ScGaO₃ [C2/m], under uniaxial strain of -1% in the [100] direction; GGA-PBE (remark: doubtful); hole effective mass (harmonic mean over directions): 1.357 mₑ
Mg₂ZnO₃ [I4/mmm], (001)-plane biaxial strain: +0.75%; GGA-PBE; hole effective mass (harmonic mean over directions): 0.852 mₑ
LiBaAs [P-6m2]; WC; hole effective mass (harmonic mean over directions): 0.129 mₑ
cubic BaSnO3 [Pm-3m], at 10 GPa; GGA-PBEsol (remark: doubtful); hole effective mass (harmonic mean over directions): 0.930 mₑ
GaP (gallium phosphide), at 4 GPa; WC; hole effective mass (harmonic mean over directions): 0.218 mₑ [measured: GaP (F-43m) at ambient pressure: hole mass 0.5 m_e (mean value)]
AlSb (aluminum antimonide); GGA-PBEsol; hole effective mass (harmonic mean over directions): 0.174 mₑ; modulus of rigidity (Hill average): 29.17 GPa; modulus of elasticity (Hill average): 74.08 GPa; single-crystal elastic constant C11: 80.72 GPa; single-crystal elastic constant C12: 40.15 GPa [measured: hole mass 0.4 m_e, shear modulus 32.5 GPa (isotropic average), Young's modulus 83 GPa (polycrystal, 298 K), C11 89.4 GPa (300 K), C12 44.2 GPa (ZnS type, single crystal, adiabatic)]
BaPbTi₂O₆ [Fm-3m]; GGA-PBEsol (remark: doubtful); hole effective mass (harmonic mean over directions): 0.873 mₑ
In₂Ga₃P₅ [R3m]; AM05; hole effective mass (harmonic mean over directions): 0.222 mₑ
inverse perovskite potassium auride oxide; LDA (remark: doubtful); hole effective mass (harmonic mean over directions): 1.887 mₑ
ScAgSe₂ [P-3m1], (0001)-plane biaxial strain: +0.75%; rev-vdW-DF2; hole effective mass (harmonic mean over directions): 0.265 mₑ; ΔE vs. the undeformed cell: 0.828 meV atom⁻¹; average in-plane stress (tensile positive): 0.807 GPa
cesium silver antimony chloride double perovskite [Fm-3m], (111)-plane biaxial strain: +2.4%; GGA-PBEsol; hole effective mass (harmonic mean over directions): 0.382 mₑ; ΔE vs. the undeformed cell: 3.680 meV atom⁻¹; average in-plane stress (tensile positive): 0.866 GPa
Zn2SiO4 [Fd-3m]; RPBE; hole effective mass (harmonic mean over directions): 1.186 mₑ